DFT results

[DFT (r2SCAN)] La₂OsRhSi₄ (space group No. 38), ε_[100] = -2%, uniaxial: d_max from Os to its first coordination shell = 2.431 Å, average lateral strain = 0.619 %